Simulation summary

- YAl3O6 (space group C2/c): r2SCAN+D3(BJ)-ATM unit cell volume (40 atoms) 423.6 Å³